DFT results

[DFT-r2SCAN] TmAgH (P4/mmm): unit cell volume (3 atoms) = 45.78 Å³